{"compound": "ScNi6Ge6", "space_group": "Immm, No. 71", "method": "r2SCAN", "number of electrons in occupied 3d states per Sc atom": 2.1, "normalized first moment of the occupied Sc 3d projected density of states about EF [eV]": -2.71, "number of electrons in occupied 3d states per Ni atom": 8.9, "normalized first moment of the occupied Ni 3d projected density of states about EF [eV]": -2.32, "number of electrons in occupied 4s states per Ge atom": 1.5, "normalized first moment of the occupied Ge 4s projected density of states about EF [eV]": -9.40}